DFT-r2SCAN gives a tetragonal EuBi2O4Br(102) slab (No. 123) (outermost layer O, subsurface O and Bi) a Δz of surface O (positive away from the slab center) of -0.27 angstrom. DFT-r2SCAN predicts that a tetragonal Sr3W2N6(103) slab (No. 139) (outermost layer Sr, subsurface 2 N) has a Δz of surface Sr (positive away from the slab center) of -0.16 angstrom. DFT-r2SCAN gives the (0001) surface of Hf9Mo4Si (P63/mmc) (ending in half a plane of Mo over 3 Hf) a Δz of surface Mo (positive away from the slab center) of -0.26 angstrom. r²SCAN+rVV10 gives a tetragonal MgCdTe2(110) slab (No. 122) (outermost layer MgCdTe2, subsurface MgCdTe2) a Δz of surface Te (positive away from the slab center) of 0.22 angstrom, a Δz of surface Cd (positive away from the slab center) of -0.58 angstrom and a Δz of surface Mg (positive away from the slab center) of -0.54 angstrom. DFT-r2SCAN gives a monoclinic Y6P2TeSe3(11-2) slab (No. 12) (outermost layer Y6P2TeSe3, subsurface Y6P2TeSe3) a Δz of surface P (positive away from the slab center) of 0.01 angstrom and a Δz of surface Te (positive away from the slab center) of 0.42 angstrom. DFT-r2SCAN predicts that an orthorhombic Zr3PdPt2In2Ga(010) slab (No. 38) (outermost layer half a layer of ZrPdGa, subsurface In) has a Δz of surface Zr (positive away from the slab center) of -0.34 angstrom, a Δz of surface Ga (positive away from the slab center) of 0.20 angstrom and a Δz of surface Pd (positive away from the slab center) of -0.13 angstrom. DFT-r2SCAN gives an orthorhombic EuPdCd(210) slab (No. 62) (outermost layer Pd, subsurface Eu) a Δz of surface Pd (positive away from the slab center) of -0.29 angstrom. r²SCAN+rVV10 predicts that a (10-14) slab of pilsenite (Bi4Te3) (outermost layer half a layer of Te, subsurface Bi) has a Δz of surface Te (positive away from the slab center) of 0.02 angstrom. DFT-r2SCAN predicts that the (100) surface of BaCu(SeO3)2 (C2/c) (ending in O over Se) has a Δz of surface O (positive away from the slab center) of -0.24 angstrom. DFT-r2SCAN gives an orthorhombic Sr2PdAuIn4(100) slab (No. 38) (outermost layer half a layer of SrAu, subsurface In) a Δz of surface Sr (positive away from the slab center) of -0.08 angstrom and a Δz of surface Au (positive away from the slab center) of -0.51 angstrom. DFT-r2SCAN predicts that a (101) slab of tetragonal silver tantalate (AgTaO3) (No. 127) (outermost layer O, subsurface AgTaO) has a Δz of surface O (positive away from the slab center) of 0.70 angstrom. DFT-r2SCAN gives an orthorhombic LuCu2(001) slab (No. 74) (outermost layer Lu, subsurface 2 Cu) a Δz of surface Lu (positive away from the slab center) of -0.22 angstrom. DFT-r2SCAN gives an orthorhombic TmNiGe(100) slab (No. 62) (outermost layer Tm, subsurface NiGe) a Δz of surface Tm (positive away from the slab center) of -0.24 angstrom. DFT-r2SCAN gives a L12 Pt3Sn(111) slab (No. 221) (outermost layer Pt3Sn, subsurface Pt3Sn) a Δz of surface Pt (positive away from the slab center) of -0.06 angstrom and a Δz of surface Sn (positive away from the slab center) of 0.18 angstrom. DFT-r2SCAN gives a tetragonal BaSr2GaO4F(112) slab (No. 140) (outermost layer half a layer of Ba2Sr2O2, subsurface 2 O) a Δz of surface Ba (positive away from the slab center) of -0.28 angstrom, a Δz of surface Sr (positive away from the slab center) of -0.19 angstrom and a Δz of surface O (positive away from the slab center) of -0.15 angstrom. DFT-r2SCAN predicts that a (101) slab of tetragonal zinc orthosilicate (Zn2SiO4) (No. 122) (outermost layer half a layer of Zn, subsurface Zn and O) has a Δz of surface Zn (positive away from the slab center) of -1.13 angstrom.